| Crystal | Symmetry | System | Method | Remark | (+1/-1) level relative to the valence band maximum [eV] | (+1/-1) level's depth below the conduction band minimum [eV] |
|---|---|---|---|---|---|---|
| CsHoCdTe₃ | Cmcm | substitutional In impurity at the Cd site (InCd) | DD-RSH-CAM | 4f levels left out | 1.99 | 0.56 |